Computed values

ordered Ge<sub>0.75</sub>Si<sub>0.25</sub> (No. 115) by MS2 => ΔE<sub>f</sub> 0.0 eV/atom
C49 TiSi2 (Cmcm) by PBEsol => square-wire resistivity ρ (w = 8 nm, T = 300 K) 29.7 micro-ohm cm
α-GaF<sub>3</sub> by r²SCAN => computed band gap E<sub>g</sub> 6.2 eV; vs measured: band gap 9.8 eV
zinc-blende AlAs (F-43m), -3.6% uniaxial strain along [110] by PBEsol => crystallographic density D<sub>x</sub> 3.754 g cm⁻³, average nearest-neighbor distance 2.437 Å, minimum distance from As to its nearest neighbors 2.437 Å, longest As–neighbour distance in the first coordination sphere 2.458 Å, avg. transverse strain ε<sub>T</sub> 0.907 %; vs measured: unstrained AlAs (cubic, F-43m): density 3.76 g/cm³ (300 K)
LaYFe<sub>4</sub> (No. 216) by r²SCAN => crystallographic density D<sub>x</sub> 7.27 g cm⁻³, energy above the convex hull of competing phases 150 meV/atom, crystal binding energy relative to isolated atoms 4.32 eV/atom, density of states at the Fermi energy 0.80 per eV per atom
ordered Sn<sub>0.25</sub>Si<sub>0.75</sub> (No. 156) by PET-OMAD-S (machine-learned potential) => frequency of the lowest Γ-point optical mode (negative values denote imaginary frequencies) 38.88 cm⁻¹
LiMn<sub>2</sub>ZnN (No. 123) by r²SCAN => crystallographic density D<sub>x</sub> 5.32 g cm⁻³, energy above the convex hull of competing phases -7 meV/atom, crystal binding energy relative to isolated atoms 3.28 eV/atom, density of states at the Fermi energy 0.38 per eV per atom
RbPd3AsTe3 (R3m) by HSE06 => computed min. direct gap 0.61 eV
LaInSb<sub>2</sub> (No. 129) by r²SCAN => total magnetic moment per atom 0.0 μB per atom
WC-type MoN (P-6m2) by PBE => ΔE<sub>f</sub> -0.3 eV/atom; vs measured: MoN (phase not stated): formation enthalpy -70 kJ/mol
CuInO<sub>2</sub> (No. 160), (11-20) surface, 3.5 Å thick film by PBE => specific surface energy 0.5 J/m²
YSeF (Cmcm) by HSE06 => computed min. direct gap 2.56 eV